DFT results

1. sodium orthostannate (space group Cmcm, no. 63): r²SCAN c-axis hole effective mass 2.3 m₀, effective mass of holes in the a direction 18 m₀, effective hole mass parallel to b 24 m₀
2. Ti4C3N (space group Pm-3m): r²SCAN average Bader volume of Ti 7.7 Å^3, average Bader volume of C 12.4 Å^3, average Bader volume of N 11.5 Å^3
3. Zr5Cd (space group Cmmm, no. 65): HSE06 min. optical phonon freq. at Γ (imag. as negative) 85.96 cm-1
4. (20-1) La4CuO7 surface (space group C2/m, no. 12), O-terminated, with La beneath, from the bulk band edges: HSE06 surface EA 1.9 eV
5. Ti3NbRu3Co (space group P4mm, no. 99): MACE-MPA-0 (machine-learned potential) V/N 15 Å^3/atom
6. film of ScPt3(100) on HfSi2(010), coincidence cell 4: r²SCAN+rVV10 interface separation energy 4.56 J/m², d_min (film–substrate) 2.51 Å, contact potential difference Φ(ScPt3) − Φ(HfSi2) 1.05 eV
7. Cs3KAu2As2 (space group Pm, no. 6): r²SCAN+rVV10 shifted to the HSE06 gap theoretical absorption onset energy minus bandgap 0.21 eV, photon energy hν at the 10 per micron onset of direct absorption 2.27 eV, linear absorption coefficient (direct transitions, 589 nm) 3.9 per μm, ideal PCE at 0.5 μm absorber thickness (direct transitions only) 25.2 %
8. Cs2PdS2 (space group Immm): r²SCAN static dielectric constant 9
9. MgTiGa2 (space group P4/mmm, no. 123): HSE06 bulk modulus K 94 GPa
10. Ba2MgB2S6 (space group C2/m, no. 12): HSE06 theoretical direct gap E_g^dir 2.77 eV, theoretical E_g (with SOC) 2.72 eV
11. SrAu2In2 (space group Pnma, no. 62), neutral Vac_Sr, Sr-rich regime: r²SCAN unrelaxed defect formation energy 3.39 eV
12. stannite Cu2ZnSiTe4 (space group I-42m), Te vacancy: DD-RSH-CAM 0–0 transition energy for hole capture starting from charge state -1 0.84 eV, lattice relaxation energy for hole capture by the -1 charge state 0.35 eV, photoluminescence peak energy for radiative recombination of a valence-band hole with the defect in charge state -1 0.49 eV, photoluminescence linewidth at 300 K for recombination of a valence-band hole with the defect in charge state -1 0.32 eV
13. Sr3Si2P4 (space group C2/c, no. 15), holes: r²SCAN + SOC (remark: The undoped crystal's own electrons and holes change the coefficient by 10 μV/K or more up to 10¹⁸ per cm³ at 900 K, and the second set's often at heavier doping and lower temperature too. Those values hang on the gap, and on giving electrons and holes the same relaxation time. r2SCAN usually makes a gap too narrow. HSE06 gives these bands a gap of 1.56 eV) thermoelectric power (TEP) at 300 K with doping of 1e+18 per cubic centimetre 609 uV/K, thermoelectric power (TEP) at 300 K with doping of 1e+19 per cubic centimetre 411 uV/K, thermoelectric power (TEP) at 300 K with doping of 1e+20 per cubic centimetre 217 uV/K, thermoelectric power (TEP) at 300 K with doping of 1e+21 per cubic centimetre 52 uV/K
14. Mg3BiSb (space group P3m1, no. 156): r²SCAN+rVV10 shifted to the HSE06 gap ordinary refractive index at 589 nm 4.50, refractive index for 589 nm light polarised parallel to the c-axis 4.90
15. W2ZnSi3 (space group P4mm, no. 99): mBEEF E_form 0.0 eV per atom
16. LaH2 contact to N-terminated diamond(100): r²SCAN interfacial energy 1.88 J/m²
17. Y3PtZn3 (space group Imm2, no. 44): r²SCAN shear modulus G 26.3 GPa, modulus of elasticity 70.4 GPa, transverse contraction ratio 0.34, theoretical density 7.07 g/cc, bulk modulus 70.9 GPa, universal anisotropy factor A_U 0.60
18. Ca2MgAs2 (space group Cmc21), interstitial H: DD-RSH-CAM trap level E_t − E_v (+/-) 1.07 eV, trap depth E_c − E_t (+/-) 1.02 eV
19. Na2CdPdCl6 (space group P1): r²SCAN+rVV10 average Bader volume of Na 9.5 Å^3, average Bader volume of Cd 16.4 Å^3, average Bader volume of Pd 18.0 Å^3, average Bader volume of Cl 30.8 Å^3
20. β-dimagnesium silicide, H_i: r²SCAN (remark: may include the filling of a band) interstitial hydrogen binding energy -1.13 eV
21. ilmenite-type zinc metasilicate: HSE06 theoretical direct band gap 6.186 eV
22. ScFeSb (space group P63mc, no. 186): TM (remark: doubtful) E_form -0.5 eV per atom
23. Sr3Gd4O9 (space group R3, no. 146): r²SCAN and HSE06 square of the largest thickness-shear coupling factor k 1.3 %, highest transverse thin-film piezoelectric coefficient e_31,f 0.31 C m⁻², maximum energy harvesting figure of merit 0.6 GPa
24. ScHf2Ga9 (space group P4/mmm, no. 123): r²SCAN interband part of Im ε(ω) at a photon energy of 0.5 eV 126, interband part of Im ε(ω) at a photon energy of 0.75 eV 52, interband part of Im ε(ω) at a photon energy of 1 eV 31, interband part of Im ε(ω) at a photon energy of 1.25 eV 25, interband part of Im ε(ω) at a photon energy of 1.5 eV 20, interband part of Im ε(ω) at a photon energy of 2 eV 20
25. Si2CN4(100) deposited on ZnTe(110): r²SCAN+rVV10 with HSE06 band edges valence band lineup (Si2CN4 measured from ZnTe) -1.29 eV, conduction band lineup (Si2CN4 measured from ZnTe) 2.44 eV
26. C24H8 (space group Cmc21, no. 36): r²SCAN+rVV10 electron effective mass along the c axis 5.5 m₀, m_e* along a 7.5 m₀, m_e*[010] 9.9 m₀
27. Co14Al (space group P42/mnm), dilute Cu solute: r²SCAN dilute heat of solution of Cu -0.13 eV, heat of solution of copper at its solubility limit -0.13 eV, change in supercell volume due to one Cu atom -1.3 Å^3, ΔH_sol(saturation) − ΔH_sol(elemental reference) 0.00 eV
28. LaCoC (space group P42/mmc): PBEsol theoretical density 6.97 g/cc, decomposition energy (negative if stable) 107 meV/atom, electronic density of states at the Fermi level N(E_F) 0.65 per eV per atom
29. Li3NiO2 (space group P42/mnm, no. 136): r²SCAN theoretical band-gap energy 0.9 eV
30. Rh2CoSb (space group I4/mmm), (001) surface, ending in half a plane of CoSb over 2 Rh: r²SCAN surface energy γ 1.8 J/m²
31. magnesium tellurite molybdate (space group P21212, no. 18), Vac_Mo: DD-RSH-CAM trap level E_t − E_v (2+/0) 1.99 eV, trap depth E_c − E_t (2+/0) 3.25 eV, trap level E_t − E_v (0/2-) 2.20 eV, trap depth E_c − E_t (0/2-) 3.04 eV, trap level E_t − E_v (2-/6-) 3.58 eV, trap depth E_c − E_t (2-/6-) 1.66 eV
32. Cs3Ba2US6 (space group C2/m, no. 12): r²SCAN+rVV10 magnetization 0.029 T